RbCON4H (P-1) by r2SCAN → highest phonon frequency 2965 cm-1, highest longitudinal phonon frequency at gamma 2960 cm-1, mean phonon frequency 750 cm-1, Debye temperature of the mean phonon frequency 1439 K, widest phonon gap 1115 cm-1, zero point energy 139.5 meV/atom
TbNbO4 (C2/c) by r2SCAN → highest phonon frequency 843 cm-1, highest longitudinal phonon frequency at gamma 843 cm-1, mean phonon frequency 362 cm-1, Debye temperature of the mean phonon frequency 695 K, widest phonon gap 43 cm-1, zero point energy 67.3 meV/atom
YPS$_{4}$ (#142) by r2SCAN → highest phonon frequency 602 cm-1, highest longitudinal phonon frequency at gamma 602 cm-1, mean phonon frequency 255 cm-1, Debye temperature of the mean phonon frequency 489 K, widest phonon gap 123 cm-1, zero point energy 47.4 meV/atom
antipolar orthorhombic ZrO$_{2}$ by r2SCAN → highest phonon frequency 787 cm-1, mean phonon frequency 374 cm-1, Debye temperature of the mean phonon frequency 718 K, widest phonon gap 0 cm-1, zero point energy 69.6 meV/atom, isochoric specific heat at 298 K 0.457 J/(g K)
InAlSnF$_{6}$ (#8) by r²SCAN+rVV10 → highest phonon frequency 672 cm-1, highest longitudinal phonon frequency at gamma 672 cm-1, mean phonon frequency 260 cm-1, Debye temperature of the mean phonon frequency 498 K, widest phonon gap 80 cm-1, zero point energy 48.3 meV/atom
TaSbO$_{5}$ (#15) by r2SCAN → highest phonon frequency 1001 cm-1, highest longitudinal phonon frequency at gamma 985 cm-1, mean phonon frequency 399 cm-1, Debye temperature of the mean phonon frequency 765 K, widest phonon gap 52 cm-1, zero point energy 74.1 meV/atom
tavorite-type Fe(SO$_{4}$)F (#15) by r²SCAN+U → highest phonon frequency 1246 cm-1, highest longitudinal phonon frequency at gamma 1242 cm-1, mean phonon frequency 473 cm-1, Debye temperature of the mean phonon frequency 908 K, widest phonon gap 385 cm-1, zero point energy 88.0 meV/atom
Rb$_{2}$MnCrS$_{4}$ (#70) by r²SCAN+rVV10 → highest phonon frequency 462 cm-1, highest longitudinal phonon frequency at gamma 462 cm-1, mean phonon frequency 185 cm-1, Debye temperature of the mean phonon frequency 355 K, widest phonon gap 57 cm-1, zero point energy 34.4 meV/atom
I-Cu$_{2}$WS$_{4}$ by r²SCAN+rVV10 → highest phonon frequency 462 cm-1, mean phonon frequency 225 cm-1, Debye temperature of the mean phonon frequency 431 K, widest phonon gap 142 cm-1, zero point energy 41.8 meV/atom, isochoric specific heat at 298 K 0.352 J/(g K)
Nb$_{2}$Ir$_{2}$InSb (#122) by r2SCAN → highest phonon frequency 245 cm-1, highest longitudinal phonon frequency at gamma 245 cm-1, mean phonon frequency 164 cm-1, Debye temperature of the mean phonon frequency 315 K, widest phonon gap 0 cm-1, zero point energy 30.6 meV/atom
TbH$_{3}$ (#165) by r2SCAN (remark: has imaginary modes; may be too low, without LO-TO splitting) → highest phonon frequency 1419 cm-1
CdP$_{2}$O$_{6}$ (#15) by r2SCAN → highest phonon frequency 1365 cm-1, highest longitudinal phonon frequency at gamma 1360 cm-1, mean phonon frequency 502 cm-1, Debye temperature of the mean phonon frequency 963 K, widest phonon gap 107 cm-1, zero point energy 93.4 meV/atom
Ba$_{2}$ReO$_{5}$ (#62) by r2SCAN (remark: may be too low, without LO-TO splitting) → highest phonon frequency 799 cm-1